{"formula": "HfRuGe", "sg": "P-6m2", "xc": "PET-OMAD-S (machine-learned potential)", "lowest optical phonon frequency at Γ (imaginary shown as negative) [1/cm]": 90.79}
{"formula": "BaPt2Bi2", "sg": "P21/m", "xc": "r²SCAN+rVV10", "plasma energy ħω_p [eV]": 3.82, "Fermi velocity vF (rms) [×10⁵ m/s]": 5.40, "ρ·λ [×10⁻¹⁶ Ω m²]": 19.3, "ħω_p,min [eV]": 2.54, "Drude plasma energy (maximum over directions) [eV]": 4.32, "resistivity × MFP along the best axis [×10⁻¹⁶ Ω m²]": 14.9}
{"formula": "TlInS2-III", "sg": "P63/mmc", "xc": "HSE06 + spin-orbit coupling", "σa/τ (undoped, 600 K) [×10¹⁸ per Ω m s]": 0.0016, "σa/τ (undoped, 900 K) [×10¹⁸ per Ω m s]": 0.042, "ratio of c-axis electrical conductivity to relaxation time at 600 K without doping [×10¹⁸ per Ω m s]": 0.0036, "ratio of c-axis electrical conductivity to relaxation time at 900 K without doping [×10¹⁸ per Ω m s]": 0.080}
{"formula": "Fm-3m Al(111) on Pmmn Ag3Sn(100)", "xc": "r²SCAN+rVV10", "separation work [J/m^2]": 1.60, "shortest interatomic distance across the interface [Å]": 2.67, "Φ(film) − Φ(substrate) [eV]": -0.54}
{"formula": "FeAl2B2", "sg": "P4/mbm", "xc": "DFT (r2SCAN)", "reflection dip wavelength λ_dip [nm]": 530, "reflectivity at the bottom of the spectral dip [%]": 40}
{"formula": "CsNO3-II", "xc": "DFT (r2SCAN)", "computed Eg (nonpolar reference) [eV]": 1.67}
{"formula": "Mg2ScSn", "sg": "P4/mmm", "case": "(001) plane strained biaxially by +1.2%", "xc": "DFT-PBEsol", "remark": "without LO-TO splitting", "highest phonon wavenumber at q = 0 (without LO–TO splitting) [1/cm]": 267}
{"formula": "Ti5NbRh6", "sg": "Immm", "xc": "DFT (r2SCAN)", "bulk modulus B [GPa]": 212}
{"formula": "CoCrF6", "sg": "P-1", "xc": "r²SCAN+U", "μ_0M_s [T]": 0.13}
{"formula": "Cu2CdSnTe3Se", "sg": "Cm", "xc": "r²SCAN+rVV10", "mean atoms-in-molecules (AIM) charge on Cu [e]": 0.27, "mean atoms-in-molecules (AIM) charge on Cd [e]": 0.62, "mean atoms-in-molecules (AIM) charge on Sn [e]": 0.87, "mean atoms-in-molecules (AIM) charge on Te [e]": -0.44, "mean atoms-in-molecules (AIM) charge on Se [e]": -0.71}
{"formula": "CoSbSe", "sg": "Pbca", "xc": "G0W0 with spin-orbit coupling", "computed electronic band gap [eV]": 0.78}
{"formula": "HfIrSiTe6", "sg": "R-3m", "xc": "r²SCAN+rVV10", "ρ [g/cm³]": 7.69, "formation energy with respect to competing phases [meV/atom]": 96, "cohesive energy Ec [eV per atom]": 4.21, "total DOS at the Fermi energy [per eV per atom]": 0.22}
{"formula": "ordered TiTaV3Ga0.5Al1.5C3", "sg": "P-6m2", "xc": "DFT (r2SCAN)", "modulus of rigidity (G) [GPa]": 137, "modulus of elasticity [GPa]": 334}
{"formula": "CuInBr4", "sg": "P-42c", "xc": "r²SCAN+rVV10", "distance to the convex hull [meV/atom]": 44, "cohesive energy Ec [eV per atom]": 2.86, "ρ [g/cm³]": 4.66}
{"formula": "Cu2PS5", "sg": "P1", "xc": "hybrid DFT (HSE06)", "computed smallest direct band-gap energy Eg,dir [eV]": 1.12}
{"formula": "RbLiSeO4", "sg": "P63", "xc": "r²SCAN shifted to the HSE06 gap", "n∞": 1.57, "high-frequency dielectric constant": 2.48, "refractive index n (λ = 589 nm)": 1.59, "birefringence in the long-wavelength limit": 0.006, "optical anisotropy Δn (589 nm)": 0.006, "V-number": 60}
{"formula": "Mn2Co4Ga2C", "sg": "I4/mmm", "xc": "r²SCAN + spin-orbit coupling", "μ_orb of Co (spins ∥ c) [Bohr magnetons]": 0.020, "μ_orb of C (spins ∥ c) [Bohr magnetons]": -0.002, "Co orbital moment for magnetization along the a axis [Bohr magnetons]": 0.038, "C orbital moment for magnetization along the a axis [Bohr magnetons]": 0.000}
{"formula": "NiPtO3", "sg": "R-3", "case": "temp. 300 K", "xc": "r²SCAN+U", "wavenumber below which modes carry 50% of the heat in a polycrystal with 100 nm grains [1/cm]": 94, "wavenumber below which modes carry 90% of the heat in a polycrystal with 100 nm grains [1/cm]": 192}
{"formula": "zinc-blende SiGe", "sg": "F-43m", "case": "As on Si's site next to P on Ge's site, an ordered alloy", "xc": "DFT (r2SCAN)", "remark": "As_Si–P_Ge(+2) can rearrange into a lower defect; As_Si–P_Ge can rearrange into a lower defect", "lowest obtained energy ΔE_min at 4.6 Å defect spacing and charge +2, measured from the closest-pair configuration [eV]": -0.46}
{"formula": "TiO2-II", "sg": "Pbcn", "case": "(001) surface, ending in O over Ti, from the bulk band edges", "xc": "hybrid DFT (HSE06)", "conduction band minimum below the vacuum level [eV]": 3.98, "measured": "TiO2 (rutile, P42/mnm): surface electron affinity 3.9 eV (approximate)"}
{"formula": "Ca3CuSi3", "sg": "C2/m", "xc": "DFT (r2SCAN)", "electric field gradient Vzz at Cu [×10²¹ V/m²]": 3.49, "Cu-site field-gradient asymmetry parameter": 0.08, "modulus of the copper nuclear quadrupole coupling e²Qq/h [MHz]": 18.5, "highest zero-field quadrupole resonance frequency of the Cu nuclei [MHz]": 9.28}
{"formula": "marcasite-type OsAs2", "case": "temp. 300 K", "xc": "DFT (r2SCAN)", "cubic-to-harmonic force ratio in percent at classical thermal displacements": 11, "4ph percentage of the scattering rate of heat-carrying modes": 4, "percentage of lattice thermal conductivity from wave-like tunnelling": 0.00}
{"formula": "ordered Ba0.25Sr0.25Ca0.5Cl2", "sg": "P2/m", "xc": "r²SCAN+rVV10", "heat of formation [eV per atom]": -2.82}
{"formula": "elpasolite Rb2KCrF6", "xc": "hybrid DFT (HSE06)", "high-frequency dielectric constant": 2.08, "index of refraction": 1.44, "linear birefringence": 0.000, "sub-bandgap reflectance": 0.033, "electronic polarisability [Å³ per formula unit]": 10.8}
{"formula": "CoScTe", "sg": "F-43m", "case": "(100) facet, ISPIN = 1", "xc": "DFT-PBEsol", "specific surface energy [J/m^2]": 1.57}
{"formula": "Sc2Ag", "sg": "Pnma", "xc": "DFT (r2SCAN)", "optical dielectric constant (real part, 633 nm)": -0.84, "dielectric loss factor ε″ at 633 nm wavelength": 13}
{"formula": "Ti2RuSi2", "sg": "Immm", "xc": "DFT-PBEsol", "bulk modulus B [GPa]": 185}
{"formula": "Sr2Pd4In3Sn", "sg": "P-4m2", "xc": "DFT (r2SCAN)", "CIE 1976 lightness": 88, "CIE a*": -4, "yellowness (b*)": 17, "C*": 18}
{"formula": "rock-salt LaTe", "sg": "Fm-3m", "case": "(111) surface, ending in half a plane of La over Te", "xc": "r²SCAN+rVV10", "specific surface energy [J/m^2]": 1.17}
{"formula": "C16H30Si2", "sg": "P-1", "xc": "hybrid DFT (HSE06)", "computed electronic band gap [eV]": 4.85}
{"formula": "Cu2CrTe4", "sg": "P-42m", "xc": "DFT (r2SCAN)", "antiferromagnetic transition temperature [K]": 357, "TMF [K]": 464, "Weiss constant θ [K]": -690, "energy width of the spin-wave spectrum [meV]": 135, "lowest magnon propagation speed [km/s]": 61}
{"formula": "film of ZrTe2(0001) on SiO2(001) [I-42d]", "xc": "r²SCAN+rVV10", "remark": "this method failed a lab check: work of separation", "separation work [J/m^2]": 0.49}